## SiSe2 in I-42d
r2SCAN+rVV10 shifted to the HSE06 gap results
refractive index at long wavelengths: 2.50
electronic permittivity: 6.24
refractive index at 589 nm: 2.64
birefringence at long wavelengths: 0.085
birefringence at 589 nm: 0.084
Abbe number: 14

## AlPS4 in P-1
r2SCAN+rVV10 shifted to the HSE06 gap results
refractive index at long wavelengths: 2.28
electronic permittivity: 5.22
refractive index at 589 nm: 2.38
birefringence at long wavelengths: 0.299
birefringence at 589 nm: 0.349
Abbe number: 19

## BaSrMgTe3 in Pnma
r2SCAN+rVV10 shifted to the HSE06 gap results
refractive index at long wavelengths: 2.44
electronic permittivity: 5.94
refractive index at 589 nm: 2.63
birefringence at long wavelengths: 0.007
birefringence at 589 nm: 0.015
onset of direct absorption at 1 per μm: 2.68 eV

## Fe5Nb(PO4)6 in P1
r2SCAN+U shifted to the HSE06 gap results
refractive index at long wavelengths: 1.84
electronic permittivity: 3.39
refractive index at 589 nm: 1.93
birefringence at long wavelengths: 0.043
birefringence at 589 nm: 0.117
onset of direct absorption at 1 per μm: 2.25 eV

## BaZnOSe in Cmcm
r2SCAN shifted to the HSE06 gap results
refractive index at long wavelengths: 2.23
electronic permittivity: 4.98
refractive index at 589 nm: 2.33
birefringence at long wavelengths: 0.178
birefringence at 589 nm: 0.221
Abbe number: 17

## Ba2CeGeO6 in Fm-3m
r2SCAN shifted to the HSE06 gap results
refractive index at long wavelengths: 2.05
electronic permittivity: 4.22
refractive index at 589 nm: 2.11
Abbe number: 27
onset of direct absorption at 1 per μm: 4.14 eV
computed onset above band gap: 0.29 eV

## Cs5ReO6 in C2/m
r2SCAN shifted to the HSE06 gap results
refractive index at long wavelengths: 1.99
electronic permittivity: 3.96
refractive index at 589 nm: 2.07
birefringence at long wavelengths: 0.033
birefringence at 589 nm: 0.041
Abbe number: 16

## Na2LiPaSe4 in P2/m
r2SCAN+rVV10 shifted to the HSE06 gap results
refractive index at long wavelengths: 2.42
electronic permittivity: 5.85
refractive index at 589 nm: 2.68
birefringence at long wavelengths: 0.271
birefringence at 589 nm: 0.372
onset of direct absorption at 1 per μm: 2.44 eV

## ZnB3O4(OH)3 in P2_1/c
r2SCAN shifted to the HSE06 gap results
refractive index at long wavelengths: 1.58
electronic permittivity: 2.50
refractive index at 589 nm: 1.59
birefringence at long wavelengths: 0.027
birefringence at 589 nm: 0.027
Abbe number: 87

## Li3(NH)(NH2) in Pm
r2SCAN shifted to the HSE06 gap results
refractive index at long wavelengths: 1.72
electronic permittivity: 2.94
refractive index at 589 nm: 1.76
birefringence at long wavelengths: 0.060
birefringence at 589 nm: 0.080
Abbe number: 24

## Rb2CrCl3F in Immm
r2SCAN+U+rVV10 shifted to the HSE06 gap results
refractive index at long wavelengths: 1.65
electronic permittivity: 2.73
refractive index at 589 nm: 1.68
birefringence at long wavelengths: 0.126
birefringence at 589 nm: 0.173
Abbe number: 22

## CaMg2As2 in P-3m1
r2SCAN shifted to the HSE06 gap results
refractive index at long wavelengths: 2.80
electronic permittivity: 7.85
refractive index at 589 nm: 3.16
birefringence at long wavelengths: 0.063
birefringence at 589 nm: 0.114
onset of direct absorption at 1 per μm: 2.56 eV

## BaAcNpO6 in P-31c
r2SCAN shifted to the HSE06 gap results
refractive index at long wavelengths: 1.98
electronic permittivity: 3.91
refractive index at 589 nm: 2.04
birefringence at long wavelengths: 0.141
birefringence at 589 nm: 0.154
Abbe number: 21

## Li2PaSnCl8 in P-1
r2SCAN+rVV10 shifted to the HSE06 gap results
refractive index at long wavelengths: 1.77
electronic permittivity: 3.13
refractive index at 589 nm: 1.80
birefringence at long wavelengths: 0.085
birefringence at 589 nm: 0.094
Abbe number: 35

## AuIr(SO4)2 in C2/m
r2SCAN shifted to the HSE06 gap results
refractive index at long wavelengths: 1.82
electronic permittivity: 3.33
refractive index at 589 nm: 1.86
birefringence at long wavelengths: 0.040
birefringence at 589 nm: 0.050
Abbe number: 28

## Sr3Ti2O5F4 in I4/mmm
r2SCAN shifted to the HSE06 gap results
refractive index at long wavelengths: 1.97
electronic permittivity: 3.88
refractive index at 589 nm: 2.03
birefringence at long wavelengths: 0.155
birefringence at 589 nm: 0.189
Abbe number: 21

## PbPu(HF2)2F4 in C2/m
r2SCAN shifted to the HSE06 gap results
refractive index at long wavelengths: 1.58
electronic permittivity: 2.49
refractive index at 589 nm: 1.60
birefringence at long wavelengths: 0.059
birefringence at 589 nm: 0.064
Abbe number: 43

## CsLiRuF6 in P312
r2SCAN shifted to the HSE06 gap results
refractive index at long wavelengths: 1.51
electronic permittivity: 2.29
refractive index at 589 nm: 1.53
birefringence at long wavelengths: 0.007
birefringence at 589 nm: 0.009
onset of direct absorption at 1 per μm: 2.58 eV

## Li3AlH6 in R-3
r2SCAN shifted to the HSE06 gap results
refractive index at long wavelengths: 1.82
electronic permittivity: 3.33
refractive index at 589 nm: 1.87
birefringence at long wavelengths: 0.020
birefringence at 589 nm: 0.023
Abbe number: 26

## FrRb5F6 in C2/m
r2SCAN shifted to the HSE06 gap results
refractive index at long wavelengths: 1.47
electronic permittivity: 2.15
refractive index at 589 nm: 1.48
birefringence at long wavelengths: 0.000
birefringence at 589 nm: 0.000
Abbe number: 85

## Ba2SmMoO6 in P-1
r2SCAN+U shifted to the HSE06 gap results
refractive index at long wavelengths: 2.20
electronic permittivity: 4.85
refractive index at 589 nm: 2.28
birefringence at long wavelengths: 0.055
birefringence at 589 nm: 0.053
onset of direct absorption at 1 per μm: 3.07 eV

## MgCd3Te4 in I-42m
r2SCAN+rVV10 shifted to the HSE06 gap results
refractive index at long wavelengths: 2.56
electronic permittivity: 6.55
refractive index at 589 nm: 2.92
birefringence at long wavelengths: 0.002
birefringence at 589 nm: 0.003
onset of direct absorption at 1 per μm: 2.04 eV

## HgIn5Br6 in C2/m
r2SCAN+rVV10 shifted to the HSE06 gap results
refractive index at long wavelengths: 3.52
electronic permittivity: 12.4
refractive index at 589 nm: 2.78
birefringence at long wavelengths: 1.680
birefringence at 589 nm: 1.028
onset of direct absorption at 1 per μm: 0.66 eV

## Fe2V2O7 in C2/m
r2SCAN+U shifted to the HSE06 gap results
refractive index at long wavelengths: 2.39
electronic permittivity: 5.70
refractive index at 589 nm: 2.44
birefringence at long wavelengths: 0.153
birefringence at 589 nm: 0.217
onset of direct absorption at 1 per μm: 1.49 eV

## HoErCBr2 in P3m1
r2SCAN+rVV10 shifted to the HSE06 gap results
refractive index at long wavelengths: 2.61
electronic permittivity: 6.83
refractive index at 589 nm: 2.52
birefringence at long wavelengths: 0.313
birefringence at 589 nm: 0.092
onset of direct absorption at 1 per μm: 1.63 eV

## C10H6Br4Cl2HgN2 in P-4b2
r2SCAN+rVV10 shifted to the HSE06 gap results
refractive index at long wavelengths: 1.89
electronic permittivity: 3.58
refractive index at 589 nm: 1.94
birefringence at long wavelengths: 0.213
birefringence at 589 nm: 0.237
Abbe number: 24

## Ba4Co6F19 in C2
r2SCAN+U shifted to the HSE06 gap results
refractive index at long wavelengths: 1.63
electronic permittivity: 2.65
refractive index at 589 nm: 2.37
birefringence at long wavelengths: 0.180
birefringence at 589 nm: 2.336
onset of direct absorption at 1 per μm: 2.09 eV

## RbUCl4 in C2/c
r2SCAN+U shifted to the HSE06 gap results
refractive index at long wavelengths: 2.43
electronic permittivity: 5.90
birefringence at long wavelengths: 1.660
birefringence at 589 nm: 0.982
onset of direct absorption at 1 per μm: 0.89 eV
computed onset above band gap: 0.00 eV

## CaCdF4 in P4/mmm
r2SCAN shifted to the HSE06 gap results
refractive index at long wavelengths: 1.52
electronic permittivity: 2.32
refractive index at 589 nm: 1.53
birefringence at long wavelengths: 0.000
birefringence at 589 nm: 0.000
Abbe number: 83

## Na2B2S7 in C2/c
r2SCAN shifted to the HSE06 gap results
refractive index at long wavelengths: 2.15
electronic permittivity: 4.63
refractive index at 589 nm: 2.23
birefringence at long wavelengths: 0.299
birefringence at 589 nm: 0.351
Abbe number: 20

## AsCl5 in Pmmn
r2SCAN+rVV10 shifted to the HSE06 gap results
refractive index at long wavelengths: 1.87
electronic permittivity: 3.49
refractive index at 589 nm: 1.94
birefringence at long wavelengths: 0.104
birefringence at 589 nm: 0.134
onset of direct absorption at 1 per μm: 2.96 eV

## CuMnIrO6 in C2/c
r2SCAN+U shifted to the HSE06 gap results
refractive index at long wavelengths: 3.80
electronic permittivity: 14.4
refractive index at 589 nm: 4.17
birefringence at long wavelengths: 0.368
birefringence at 589 nm: 0.948
onset of direct absorption at 1 per μm: 1.50 eV